DFT results

## rhombohedral Fe₄V₃O₁₃ [R3m, #160]
r²SCAN+U results
total spin moment: 1.0 μB/formula unit

## orthorhombic GeH₃Br [Cmc2₁, #36]
r²SCAN+D4 results
total spin moment: 0.00 μB/formula unit

## trigonal Ni₅Ag₃ZnIn₉Sn₂ [P3m1, #156]
DFT (r2SCAN) results
total spin moment: 0.00 μB/formula unit

## trigonal NiCuZn [P3₁12, #151]
DFT (r2SCAN) results
total spin moment: 0.00 μB/formula unit

## hexagonal HfCo₆Zn₅Ga [P6̄m2, #187]
DFT (PBE) results
total spin moment: 0.00 μB/formula unit

## defect chalcopyrite mercury thiogallate
r²SCAN+rVV10 results
total spin moment: 0.00 μB/formula unit

## cubic ZrCuF6 [Fm-3m]
PBEsol+SOC results
total spin moment: 1.00 μB/formula unit

## orthorhombic Zr₄Al₂Pb [Cmmm, #65]
DFT (r2SCAN) results
total spin moment: 0.00 μB/formula unit